Task: estimate the r²SCAN with HSE06 band edges result for a VSi2/InP(100) Schottky contact (remark: this method failed a lab check: a barrier's change between two contacts on one III–V crystal; this method failed a lab check: a barrier's change between two nitrides or other such compounds on Si or Ge).
Answer: electron barrier height 0.31 eV and hole barrier height 1.03 eV

Q: What does r²SCAN with HSE06 band edges give for NiB on c-BN(001) (remark: this method failed its lab check)?
A: The electron barrier height is 3.33 eV and the hole barrier height is 2.45 eV.

Task: estimate the r²SCAN+rVV10 with HSE06 band edges result for I4/m Ti4O5(101) on Pmn21 Ag3AsS4(010) (remark: this method failed a lab check: a barrier's change between two metals on one substrate).
Answer: electron barrier height 1.11 eV and hole barrier height 0.482 eV

Task: estimate the r²SCAN+rVV10 with HSE06 band edges result for hexagonal Nb4AlC3(0001) on top of orthorhombic PtO2(110) (remark: this method failed a lab check: a barrier's change between two metals on one substrate).
Answer: electron barrier height 1.13 eV and hole barrier height 0.99 eV